{"formula": "La4Mg", "sg": "I4/mmm", "xc": "r²SCAN", "atomic volume [Å³/atom]": 35.8}